{"formula": "Sc5Ir6In", "sg": "Immm", "xc": "r²SCAN", "elastic stiffness constant C44 [GPa]": 98.2, "elastic stiffness constant C55 [GPa]": 73.0, "elastic stiffness constant C66 [GPa]": 98.1}
{"formula": "IrCoMnV", "sg": "No. 47", "xc": "r²SCAN", "elastic stiffness constant C11 [GPa]": 316, "elastic stiffness constant C12 [GPa]": 207, "elastic stiffness constant C13 [GPa]": 161, "elastic stiffness constant C22 [GPa]": 384, "elastic stiffness constant C23 [GPa]": 80.0, "elastic stiffness constant C33 [GPa]": 377}
{"formula": "Au6AgBa2Si", "sg": "No. 166", "xc": "r²SCAN", "elastic stiffness constant C11 [GPa]": 106, "elastic stiffness constant C12 [GPa]": 57.5, "elastic stiffness constant C13 [GPa]": 57.9, "elastic stiffness constant C33 [GPa]": 86.6, "elastic stiffness constant C44 [GPa]": 17.9, "elastic stiffness constant C14 [GPa]": -9.5}
{"formula": "CdRbB3O6", "sg": "No. 15", "xc": "r²SCAN", "elastic stiffness constant C46 [GPa]": -6.3}
{"formula": "SnGaPtCa", "sg": "No. 36", "xc": "r²SCAN", "elastic stiffness constant C11 [GPa]": 161, "elastic stiffness constant C12 [GPa]": 49.7, "elastic stiffness constant C13 [GPa]": 86.7, "elastic stiffness constant C22 [GPa]": 107, "elastic stiffness constant C23 [GPa]": 29.9, "elastic stiffness constant C33 [GPa]": 111}
{"formula": "NSe2", "sg": "No. 1", "xc": "r2SCAN+rVV10", "elastic stiffness constant C11 [GPa]": 11.1, "elastic stiffness constant C12 [GPa]": 8.8, "elastic stiffness constant C13 [GPa]": 2.1, "elastic stiffness constant C22 [GPa]": 16.3, "elastic stiffness constant C23 [GPa]": 4.4, "elastic stiffness constant C33 [GPa]": 8.0}
{"formula": "C19H12CoN4O4", "sg": "Cc", "xc": "r2SCAN+rVV10", "elastic stiffness constant C46 [GPa]": 1.2}
{"formula": "Al6IrFe5", "sg": "No. 65", "xc": "r²SCAN", "elastic stiffness constant C44 [GPa]": 100, "elastic stiffness constant C55 [GPa]": 99.4, "elastic stiffness constant C66 [GPa]": 120}
{"formula": "Ag2CaSiSe4", "sg": "No. 23", "xc": "r2SCAN+rVV10 and r2SCAN", "elastic stiffness constant C44 [GPa]": 10.8, "elastic stiffness constant C55 [GPa]": 13.1, "elastic stiffness constant C66 [GPa]": 12.4}
{"formula": "Y4AsTe2S", "sg": "No. 10", "xc": "r2SCAN+rVV10", "elastic stiffness constant C11 [GPa]": 139, "elastic stiffness constant C12 [GPa]": 37.7, "elastic stiffness constant C13 [GPa]": 54.9, "elastic stiffness constant C22 [GPa]": 139, "elastic stiffness constant C23 [GPa]": 55.0, "elastic stiffness constant C33 [GPa]": 125}
{"formula": "Ga2Sr6N", "sg": "No. 14", "xc": "r²SCAN", "elastic stiffness constant C11 [GPa]": 46.7, "elastic stiffness constant C12 [GPa]": 13.7, "elastic stiffness constant C13 [GPa]": 14.9, "elastic stiffness constant C22 [GPa]": 23.2, "elastic stiffness constant C23 [GPa]": 14.4, "elastic stiffness constant C33 [GPa]": 45.7}
{"formula": "InLaBa2Te5", "sg": "No. 36", "xc": "r2SCAN+rVV10", "elastic stiffness constant C11 [GPa]": 67.3, "elastic stiffness constant C12 [GPa]": 18.8, "elastic stiffness constant C13 [GPa]": 27.3, "elastic stiffness constant C22 [GPa]": 43.2, "elastic stiffness constant C23 [GPa]": 21.5, "elastic stiffness constant C33 [GPa]": 44.6}
{"formula": "MnP3", "sg": "Pnma", "xc": "r²SCAN", "elastic stiffness constant C11 [GPa]": 333, "elastic stiffness constant C12 [GPa]": 34.8, "elastic stiffness constant C13 [GPa]": 57.2, "elastic stiffness constant C22 [GPa]": 117, "elastic stiffness constant C23 [GPa]": 91.5, "elastic stiffness constant C33 [GPa]": 283}
{"formula": "CuAg2AsO4", "sg": "No. 1", "xc": "r²SCAN", "elastic stiffness constant C11 [GPa]": 112, "elastic stiffness constant C12 [GPa]": 77.2, "elastic stiffness constant C13 [GPa]": 75.0, "elastic stiffness constant C22 [GPa]": 110, "elastic stiffness constant C23 [GPa]": 65.8, "elastic stiffness constant C33 [GPa]": 85.7}
{"formula": "FeBaF5", "sg": "No. 14", "xc": "r2SCAN+U", "elastic stiffness constant C46 [GPa]": -5.4}
{"formula": "Zn4Rh5Hf", "sg": "No. 123", "xc": "r²SCAN", "elastic stiffness constant C11 [GPa]": 268, "elastic stiffness constant C12 [GPa]": 155, "elastic stiffness constant C13 [GPa]": 146, "elastic stiffness constant C33 [GPa]": 290, "elastic stiffness constant C44 [GPa]": 88.8, "elastic stiffness constant C66 [GPa]": 110}